Simulation summary

Crystal	Space group	Theory	Mean ε2 of the transitions between bands from 800 to 2500 nm	Mean absorption of a small sphere in water from 700 to 1350 nm [μm² per μm³]	Mean absorption of a small sphere in water from 400 to 700 nm [μm² per μm³]
Ba₃Ge₂N₂	P2₁/m	r2SCAN	1.1	4.0	11.8